1. CdZnSe2 [No. 160], aluminum replacing zinc: r2SCAN+rVV10 with HSE06 band edges transition level above valence band (+1/0) 1.71 eV, transition level below conduction band (+1/0) 0.02 eV